Calculated properties

With r2SCAN+rVV10, we obtain for monoclinic I3Rb5Sn2 (C2, No. 5) a total magnetization per formula unit of 0.00 μ_B.
With GGA-PBEsol, we obtain for PdFe2Co (P3m1) (remark: another spin order may be lower) a total magnetization per formula unit of 7.28 μ_B.
With LDA, we obtain for tetragonal Au2Ti (I4/mmm, No. 139) a total magnetization per formula unit of 0.22 μ_B.
With r²SCAN, we obtain for orthorhombic CuNaSe (Pnma, No. 62) a total magnetization per formula unit of 0.00 μ_B.
Calculations on tetragonal Se5TaV (I4mm, No. 107) with r²SCAN (remark: another spin order may be lower) yield a total magnetization per formula unit of 0.88 μ_B.
With r2SCAN+rVV10, we obtain for hexagonal AsFeTi (P-62m, No. 189) a total magnetization per formula unit of 0.00 μ_B.
Calculations on TiFeCoCu (P4mm) with WC (remark: another spin order may be lower) yield a total magnetization per formula unit of 2.74 μ_B.
With r²SCAN, we obtain for monoclinic B3Nb2Rh2 (Cm, No. 8) a total magnetization per formula unit of 0.00 μ_B.